DFT results

Calculations on W2Pt2AgAu [Imma, No. 74] with DFT-PBEsol yield an energy of formation of -0.1 eV/atom.
With DFT-r2SCAN, we obtain for LiBiPd2O4 [P4/nmm, No. 129] (at T = 600 K) a median speed (heat carriers along the worst direction) of 1.3 km/s and a median lifetime (heat carriers along the worst direction) of 31 ps.
With r²SCAN+rVV10, we obtain for cubic LaNi2(110)/rhombohedral Ga7Te10(01-12) a shortest distance across of 2.24 Å and an interface dipole of -1.95 eV.
With DFT-PBEsol, we obtain for LiCuGa2Se4 [I-42m, No. 121] an elastic Debye temperature of 259.1 K.
With DFT-r2SCAN, we obtain for KDy(CO3)2(11-1) surface [C2/c, No. 15] (terminated by O (out of CO2), with CO (out of CO2) and K beneath) an outer atoms move out from slab middle (O) of -0.50 Å.
With SevenNet-0+D3(BJ) (machine-learned potential), we obtain for Zn2OCl2 [P-3m1, No. 164] a lowest optical phonon at the zone centre (negative if imaginary) of -59.55 cm⁻¹.
Calculations on Ni14IrGe [Amm2, No. 38] with DFT-r2SCAN yield a sizes of spin moments (with spin-orbit coupling, Ir) of 0.34 μB and a net spin moment (with spin-orbit coupling) of 9.85 μB per formula unit.
With r²SCAN+rVV10, we obtain for CaMgP2Se6 [R3, No. 146] an exfoliation energy of 14.5 meV/Å², an exfoliation energy of 54 meV/atom, a layer ionisation energy of 6.51 eV, a layer electron affinity of 4.01 eV and a layer thickness between outermost nuclei of 3.52 Å.
Calculations on AcGa3(BO3)4 [R32, No. 155] with DFT-r2SCAN yield an energy above hull of 34 meV/atom, a cohesive energy of 6.12 eV/atom, a density of 5.51 g/cm³ and a formation energy with spin-orbit coupling of -2.577 eV/atom.
Calculations on a Mo dopant on a W site (site 1 of 3) in VW3N4 [Pmm2, No. 25] (1/12 substitution) with TASK yield a density of states within about 0.4 eV of the Fermi level of 0.490 states/eV per atom.
With DFT-r2SCAN, we obtain for Na5NpO6 [C2/m, No. 12] a mean longitudinal polar phonon of 42 meV.
With r²SCAN+U, we obtain for MgCo2SbO6 [R3, No. 146] (at T = 300 K) a lattice thermal conductivity of 14 W/(m K), an isotopically pure lattice thermal conductivity of 14 W/(m K), a lattice thermal conductivity in 100 nm grains of 7.3 W/(m K), a lattice thermal diffusivity of 4.9 mm²/s, an isochoric heat capacity of 2.93 MJ/(m³ K) and a heat capacity weighted anharmonic linewidth percent of frequency of 1.1.